Hg3GeO4 [P1, triclinic], (100) plane strained biaxially by -1.5%
functional: r²SCAN+D3(BJ)
electron effective mass: 0.56 electron masses

Ca2ZrTiO6 [P21/c], electrons
functional: r²SCAN + SOC
Seebeck coefficient at 300 K (doping 1e+18 per cm³): -594 μV/K
Seebeck coefficient at 300 K (doping 1e+19 per cm³): -402 μV/K
Seebeck coefficient at 300 K (doping 1e+20 per cm³): -242 μV/K
Seebeck coefficient at 300 K (doping 1e+21 per cm³): -115 μV/K

Mg6Ir5Zn [Cmmm, orthorhombic]
functional: r2SCAN meta-GGA
width of hyperbolic range: 0.00 eV
mean interband ε2 from 800 to 2500 nm: 42

Sr2LaBiO6 [R-3, rhombohedral], negative charge carriers (e⁻)
functional: HSE06 + SOC
highest power factor over relaxation time (300 K): 9.8 ×10¹⁰ W/(m K² s)
highest power factor over relaxation time (600 K): 28 ×10¹⁰ W/(m K² s)
highest power factor over relaxation time (900 K): 45 ×10¹⁰ W/(m K² s)

Ge2Sb2Se5 [P-3m1, trigonal]
functional: r²SCAN + SOC
remark: The undoped crystal's own electrons and holes change the coefficient by 10 μV/K or more up to 10²⁰ per cm³ at 300 K, up to 10²⁰ at 600 K and up to 10²⁰ at 900 K, and the second set's often at heavier doping and lower temperature too. Those values, of which some even have their sign reversed, hang on the overlap, and on giving electrons and holes the same relaxation time. r2SCAN can close a real gap. HSE06 gives these bands no gap
undoped Seebeck coefficient with scattering by density of states (600 K): 1 μV/K
undoped Seebeck coefficient with scattering by density of states (900 K): 13 μV/K

Cs2LiGaP2 [Ibam, orthorhombic]
functional: r²SCAN+rVV10
field gradient Vzz (Cs): -2.91 ×10²¹ V/m²
field gradient's asymmetry (Cs): 0.01
quadrupole coupling size (Cs): 0.241 MHz
highest NQR line (Cs): 0.052 MHz
field gradient Vzz (Li): 0.147 ×10²¹ V/m²
field gradient's asymmetry (Li): 0.30

BaMgPt [P4/nmm]
functional: r2SCAN meta-GGA
quadrupole coupling size (Mg): 2.55 MHz
highest NQR line (Mg): 0.765 MHz

ordered AgGa0.5Al0.5O2 [P-3m1, trigonal], positive charge carriers (holes)
functional: HSE06 + SOC
Seebeck coefficient at 300 K (doping 1e+18 per cm³): 779 μV/K
Seebeck coefficient at 300 K (doping 1e+19 per cm³): 580 μV/K
Seebeck coefficient at 300 K (doping 1e+20 per cm³): 382 μV/K
Seebeck coefficient at 300 K (doping 1e+21 per cm³): 186 μV/K

La4PCl5 [C2/m, monoclinic]
functional: r²SCAN+rVV10
reflectance (450 nm): 17 %
reflectance (550 nm): 19 %
reflectance (633 nm): 35 %
reflectance (650 nm): 38 %

BaPd4SbAs2 [P4/mmm, tetragonal], 121Sb Mössbauer spectrum
functional: r2SCAN meta-GGA
isomer shift against InSb (Sb): 1.36 mm/s
quadrupole coupling (Sb): -2.23 mm/s
field gradient Vzz (Sb): 5.09 ×10²¹ V/m²
field gradient's asymmetry (Sb): 0.00

BiInMoO6 [P-31c, trigonal]
functional: r2SCAN meta-GGA
mean Bader basin volume (Bi): 18.0 Å³
mean Bader basin volume (In): 11.6 Å³
mean Bader basin volume (Mo): 8.5 Å³
mean Bader basin volume (O): 14.0 Å³

stannite Cu2HgGeS4 [I-42m, tetragonal]
functional: HSE06 hybrid DFT
computed band gap: 1.09 eV
observed: Cu2HgGeS4 (high-temperature orthorhombic, Pmn21): band gap 1.6 eV